## PuCBr (C2/m)
r2SCAN+rVV10 results
energy above hull (E_hull): 0.0 meV atom⁻¹
atomization energy per atom: 5.41 eV per atom
density of states at the Fermi level: 0.15 per eV per atom
band value of the electronic specific heat coefficient: 1.05 mJ/(mol K²)
crystal density: 8.57 g/cm³
SOC-corrected formation energy: -1.114 eV per atom

## AgCuPuS3 (P-1)
r2SCAN meta-GGA results
energy above hull (E_hull): 41 meV atom⁻¹
atomization energy per atom: 4.13 eV per atom
density of states at the Fermi level: 0.39 per eV per atom
band value of the electronic specific heat coefficient: 5.46 mJ/(mol K²)
crystal density: 5.82 g/cm³
SOC-corrected formation energy: -0.992 eV per atom

## BN (F-43m)
PET-OMAD-S (machine-learned potential) results
directionally averaged linear coefficient of thermal expansion (CTE) at 300 K: 1.801 ppm/°C
thermodynamic Grüneisen parameter γth at 300 K: 0.814
Cp at 300 K: 17.076 J/(mol K)
S_298.15: 7.190 J/(mol K)
measured: linear thermal expansion coefficient = 1.2 10⁻⁶/K (zinc blende, 300 K), heat capacity = 16.6 J/(mol K) (cubic (β)); BN (phase not stated): standard entropy = 14.8 J/(mol K) (298 K)

## Sr5As2S2 (Cmcm)
PET-MAD, harmonic, on a structure that the potential relaxed and DFT didn't results
ω_upper/ω_lower of the lowest phonon gap (MLIP, 1 if none): 1
vibrational zero-point energy calculated with a machine learning force field: 24.5 meV atom⁻¹
vibrational entropy at 298 K from a machine-learning potential: 351.0 J/(mol K)

## Ti5Ir4In (P4/mmm)
r2SCAN meta-GGA results
energy above hull (E_hull): 22 meV atom⁻¹
atomization energy per atom: 6.24 eV per atom
density of states at the Fermi level: 0.58 per eV per atom
band value of the electronic specific heat coefficient: 13.7 mJ/(mol K²)
crystal density: 11.81 g/cm³
SOC-corrected formation energy: -0.804 eV per atom

## MgZn2Sb2 (P-3m1)
r2SCAN meta-GGA results
energy above hull (E_hull): 20 meV atom⁻¹
atomization energy per atom: 2.14 eV per atom
density of states at the Fermi level: 0.11 per eV per atom
band value of the electronic specific heat coefficient: 1.35 mJ/(mol K²)
crystal density: 5.65 g/cm³
SOC-corrected formation energy: -0.192 eV per atom

## LaNb2Ge2 (I4/mmm)
r2SCAN, harmonic, at constant volume results
r2SCAN harmonic phonon heat capacity at 298 K: 117.5 J/(mol K)

## CMo2 (P-3m1)
PBEsol+DMFT results
γel: 3.576 mJ/(mol K²)
measured: CMo2 (α-CMo2, orthorhombic, carbon ordered, Pbcn): Sommerfeld coefficient = 6.81 mJ/(mol K²)

## Fe2Ni8Ir (C2/m)
r2SCAN meta-GGA results
energy above hull (E_hull): 35 meV atom⁻¹
atomization energy per atom: 4.94 eV per atom
density of states at the Fermi level: 0.85 per eV per atom
band value of the electronic specific heat coefficient: 22.1 mJ/(mol K²)
crystal density: 10.44 g/cm³
SOC-corrected formation energy: -0.064 eV per atom

## Ga2PN (Cm)
r2SCAN meta-GGA results
directionally averaged linear coefficient of thermal expansion (CTE) at 300 K: 5.251 ppm/°C
thermodynamic Grüneisen parameter γth at 300 K: 0.867
Cp at 300 K: 81.60 J/(mol K)
S_298.15: 87.68 J/(mol K)

## amorphous Hf0.66Ba0.18Al0.16Ox
r2SCAN+rVV10 results
remark: a learned potential made the glass
S_vib at T = 300 K: 2.55 k_B per atom
zero-point energy: 67.0 meV atom⁻¹

## WMo3Te2S6 (P-6m2)
r2SCAN+rVV10 results
energy above hull (E_hull): 63 meV atom⁻¹
atomization energy per atom: 4.89 eV per atom
density of states at the Fermi level: 0.06 per eV per atom
band value of the electronic specific heat coefficient: 1.8 mJ/(mol K²)
crystal density: 6.45 g/cm³
SOC-corrected formation energy: -0.729 eV per atom